DFT results

compound & symmetry & system & functional & Seebeck coefficient at 600 K (doping 1e+18 per cm³) [μV/K] & Seebeck coefficient at 600 K (doping 1e+19 per cm³) [μV/K] & Seebeck coefficient at 600 K (doping 1e+20 per cm³) [μV/K] & Seebeck coefficient at 600 K (doping 1e+21 per cm³) [μV/K] \\
\hline
Au2SnS3 & Cmc21 & electrons & r2SCAN + spin-orbit coupling & -634 & -437 & -246 & -83 \\
TaSbO5 & C2/c & holes & r2SCAN + spin-orbit coupling & 686 & 489 & 295 & 132 \\